Simulation summary

compound & symmetry & method & electron density of states mass [m_e] & effective density of conduction states at 300 K [per cm³] & distance to the next conduction band [eV] & hole mass [m_e] & hole density of states mass [m_e] & effective density of valence states at 300 K [per cm³] \\
\hline
Fr5CuO2Te & P4/mmm & r2SCAN+rVV10 & 0.43 & 7.1e+18 & 1.21 & 2.5 & 10 & 8e+20 \\
Cs2Rb3IO6 & C2/m & DFT (r2SCAN) & 0.46 & 7.9e+18 & 2.07 & 8.4 & 16 & 1.6e+21 \\